Simulation summary

Within r2SCAN+U, LiNi2H3P4O14 (space group Cc) is found to have a maximum longitudinal piezoelectric strain coefficient of 4.9 pC/N, an e33,max of 0.63 C/m2, a maximum e31,f of 0.20 C/m2, a hydrostatic piezoelectric strain constant of 4.5 pC/N and a largest shear piezoelectric strain constant of 4.7 pC/N.